Calculated properties

LiCaPO4 in P31c / r2SCAN / ratio of bulk to shear moduli (K/G): 1.09 / longitudinal speed of sound: 5.90 km s⁻¹ / shear-wave speed c$_{s}$: 3.79 km s⁻¹ / average speed of sound: 4.16 km s⁻¹ / Debye characteristic temperature: 548 K / minimum phonon thermal conductivity: 1.5 W m⁻¹ K⁻¹
ZnGa2Te2S2 in P1 / r²SCAN and r²SCAN+rVV10 (remark: signs depend on the cell's orientation) / electro-optic coefficient r$_{62}$: -0.32 pm/V / electro-optic coefficient r$_{12}$: -0.30 pm/V / electro-optic coefficient r$_{13}$: 0.20 pm/V / electro-optic coefficient r$_{31}$: 0.17 pm/V / electro-optic coefficient r$_{51}$: 0.14 pm/V / electro-optic coefficient r$_{61}$: -0.13 pm/V